First-principles data

| Crystal | Space group | Functional | Remark | Result |
|---|---|---|---|---|
| PtTe₅ | P1̄, no. 2 | BEEF-vdW | - | conventional cell volume 184.1 Å³; number of formula units Z 1 |
| LiAu₂H₆ | P321, no. 150 | PET-OMat-S (machine-learned potential) | - | unit cell volume 84.85 Å³; number of formula units Z 1 |
| Ag₂Te₃S | P3̄m1, no. 164 | r2SCAN+rVV10 | - | unit cell volume 145.7 Å³; number of atoms in the cell 6 |
| BaSrV₂O₆ | Fm3̄m, no. 225 | DFT-PBEsol | - | unit cell volume 462.2 Å³; number of atoms in the cell 40 |
| Cs₂Ru₃Rh₃P₅ | I4̄m2, no. 119 | r2SCAN+rVV10 | - | volume of the conventional unit cell (26 atoms) 525.2 Å³; volume per atom 20.20 Å³ |
| caesium uranyl chloride | C2/m, no. 12 | PET-OMat-S+D3(BJ) (machine-learned potential) | - | volume of the unit cell (18 atoms) 527.7 Å³ |
| Ge2C3 | I-4m2 | TM | - | conventional cell volume (20 atoms) 210.5 Å³; volume per atom 10.52 Å³ |
| Mn4F11 | P1 | r2SCAN+U+rVV10 | - | cell volume V (Z = 1) 196.6 Å³; volume per atom 13.11 Å³ |
| Fe₄CoPt₃ | P4/mmm, no. 123 | PET-OMat-S (machine-learned potential) | - | unit cell volume 107.0 Å³; number of atoms in the cell 8; volume per atom 13.37 Å³ |
| barium metastannate | R3̄c, no. 167 | SevenNet-0 (machine-learned potential) | doubtful | volume of the conventional unit cell (hexagonal axes, 30 atoms) 440.6 Å³ |
| Ga3AlSbAs3 | Pm | GFN1-xTB (tight binding) | - | cell volume 196.5 Å³; number of atoms in the cell 8 |
| LaY₃Cu₄S₄Te₄ | P1, no. 1 | DFT (r2SCAN) | - | cell volume V (16 atoms) 355.9 Å³; volume per atom 22.24 Å³ |
| LaLu₂Ag | P4/mmm, no. 123 | DFT (r2SCAN) | - | cell volume 112.4 Å³; number of atoms in the cell 4 |
| Mg₂Tl | P6̄2m, no. 189 | rVV10+SOC | - | cell volume V 214.7 Å³; number of atoms in the cell 9; volume per atom 23.86 Å³ |
| Li₃Cr₃GeO₈ | R3̄m, no. 166 | r2SCAN+U | - | cell volume V (hexagonal axes) 422.1 Å³; number of atoms in the cell 45 |
| tetragonal GeS2 | I-42d | DFT (LDA) | - | unit cell volume (12 atoms) 263.6 Å³ |
| NaBaLaBr6 | P3 | hybrid DFT (HSE06) | - | unit cell volume (Z = 1) 278.1 Å³; volume per atom 30.90 Å³ |
| LuBiO4 | P4/nbm | r2SCANh | - | conventional cell volume (12 atoms) 150.2 Å³ |
| Nb₆VAl | Cmmm, no. 65 | DFT (r2SCAN) | - | conventional cell volume (Z = 2) 275.8 Å³ |
| TaMo₈ | I4/mmm, no. 139 | EAM (force field) | - | cell volume V (18 atoms) 284.9 Å³ |
| W₂RuCu | I4/mmm, no. 139 | DFT-PBE | - | unit-cell volume 116.6 Å³; number of atoms in the cell 8 |
| Ir₄Sn₃Pb₅ | P4̄3m, no. 215 | vdW-DF3-opt1 | - | unit cell volume (Z = 1) 278.7 Å³ |
| LuNbGe₄ | Amm2, no. 38 | DFT (r2SCAN) | - | unit cell volume (Z = 2) 217.3 Å³ |
| Na₂CdSnSe₃S | P1, no. 1 | MACE-MPA-0 (machine-learned potential) | - | volume of the unit cell 244.6 Å³; number of atoms in the cell 8; volume per atom 30.58 Å³ |